Simulation summary

With r2SCAN, we obtain for RhPt<sub>3</sub>Sn<sub>4</sub> (P2/m) a bare intraband plasma frequency ħω_p of 6.86 eV, a smallest principal value of unscreened ħω_p of 5.42 eV, a first (lowest) plasmon energy of 15.11 eV, a localised surface plasmon Q factor (−ε<sub>1</sub>/ε<sub>2</sub>) for 633 nm light of 0.74 and a solar energy absorption of an opaque layer of 35 %.
Calculations on Cu<sub>2</sub>Co<sub>3</sub>PdSe<sub>8</sub> (R3m) with r2SCAN yield a bare intraband plasma frequency ħω_p of 2.82 eV, a smallest principal value of unscreened ħω_p of 2.76 eV, a first (lowest) plasmon energy of 19.98 eV, a solar energy absorption of an opaque layer of 49 %, a T<sub>vis</sub> of a 10 nm film of 26 % and a width of the energy range where the principal components of Re ε differ in sign of 0.00 eV.
Calculations on YCoP (P63/mmc) with r2SCAN yield a bare intraband plasma frequency ħω_p of 4.28 eV, a smallest principal value of unscreened ħω_p of 1.76 eV, a first (lowest) plasmon energy of 17.35 eV, a localised surface plasmon Q factor (−ε<sub>1</sub>/ε<sub>2</sub>) for 633 nm light of 0.46, a solar energy absorption of an opaque layer of 43 % and a T<sub>vis</sub> of a 10 nm film of 43 %.
With r2SCAN, we obtain for beta-MoGe<sub>2</sub> a bare intraband plasma frequency ħω_p of 2.21 eV, a smallest principal value of unscreened ħω_p of 2.02 eV, a first (lowest) plasmon energy of 20.07 eV, an onset of interband transitions of 0.72 eV, a solar energy absorption of an opaque layer of 47 % and a T<sub>vis</sub> of a 10 nm film of 12 %.
With r2SCAN+rVV10, we obtain for Na<sub>3</sub>PtSb<sub>2</sub> (Immm) a bare intraband plasma frequency ħω_p of 2.88 eV, a smallest principal value of unscreened ħω_p of 1.25 eV, a first (lowest) plasmon energy of 1.05 eV, an extent of the optically clear region above the plasmon energy of 0.00 eV, a solar energy absorption of an opaque layer of 63 % and a T<sub>vis</sub> of a 10 nm film of 35 %.
Calculations on Hf<sub>2</sub>CuGe (P2<sub>1</sub>/m) with r2SCAN yield a bare intraband plasma frequency ħω_p of 3.80 eV, a smallest principal value of unscreened ħω_p of 2.93 eV, a first (lowest) plasmon energy of 17.45 eV, a solar energy absorption of an opaque layer of 48 %, a T<sub>vis</sub> of a 10 nm film of 36 % and a width of the energy range where the principal components of Re ε differ in sign of 0.00 eV.
Calculations on Fe<sub>5</sub>Co (P4/mmm) with r2SCAN yield a bare intraband plasma frequency ħω_p of 6.37 eV, a smallest principal value of unscreened ħω_p of 6.08 eV, a first (lowest) plasmon energy of 7.01 eV, a localised surface plasmon Q factor (−ε<sub>1</sub>/ε<sub>2</sub>) for 633 nm light of 0.06, a solar energy absorption of an opaque layer of 39 % and a T<sub>vis</sub> of a 10 nm film of 24 %.
With r2SCAN, we obtain for ordered CuTe<sub>0.5</sub>Se<sub>0.5</sub> (R3m) a bare intraband plasma frequency ħω_p of 5.33 eV, a smallest principal value of unscreened ħω_p of 4.96 eV, a first (lowest) plasmon energy of 2.54 eV, an extent of the optically clear region above the plasmon energy of 0.00 eV, a localised surface plasmon Q factor (−ε<sub>1</sub>/ε<sub>2</sub>) for 633 nm light of 3.2 and a solar energy absorption of an opaque layer of 29 %.
With r2SCAN, we obtain for Zn<sub>5</sub>Ga<sub>3</sub> (I-4m2) a bare intraband plasma frequency ħω_p of 10.41 eV, a smallest principal value of unscreened ħω_p of 9.75 eV, a first (lowest) plasmon energy of 13.22 eV, a localised surface plasmon Q factor (−ε<sub>1</sub>/ε<sub>2</sub>) for 633 nm light of 1.6, a solar energy absorption of an opaque layer of 11 % and a T<sub>vis</sub> of a 10 nm film of 10 %.
With r2SCAN, we obtain for SrScCu10 (Pmmm) a bare intraband plasma frequency ħω_p of 5.21 eV, a smallest principal value of unscreened ħω_p of 3.83 eV, a first (lowest) plasmon energy of 7.82 eV, a localised surface plasmon Q factor (−ε<sub>1</sub>/ε<sub>2</sub>) for 633 nm light of 0.72, a solar energy absorption of an opaque layer of 30 % and a T<sub>vis</sub> of a 10 nm film of 38 %.
Calculations on Sc<sub>4</sub>OsCd<sub>3</sub> (P4/mmm) with r2SCAN yield a bare intraband plasma frequency ħω_p of 4.24 eV, a smallest principal value of unscreened ħω_p of 4.18 eV, a first (lowest) plasmon energy of 12.54 eV, a solar energy absorption of an opaque layer of 48 %, a T<sub>vis</sub> of a 10 nm film of 28 % and a width of the energy range where the principal components of Re ε differ in sign of 0.00 eV.
With r2SCAN+rVV10, we obtain for Sr5Ag2N (Fmmm) a bare intraband plasma frequency ħω_p of 2.69 eV, a smallest principal value of unscreened ħω_p of 2.32 eV, a first (lowest) plasmon energy of 4.32 eV, an extent of the optically clear region above the plasmon energy of 0.00 eV, a localised surface plasmon Q factor (−ε<sub>1</sub>/ε<sub>2</sub>) for 633 nm light of 0.39 and a solar energy absorption of an opaque layer of 50 %.